Computed values

When Cs3Al2F9 [P63/mmc] is calculated with DFT (r2SCAN), the ν of the strongest IR band is 658 cm^-1, the integrated intensity of the strongest infrared absorption band is 1629 km/mol, the total infrared absorption intensity is 3362 km/mol and the largest ω_LO among the polar modes is 720 cm^-1.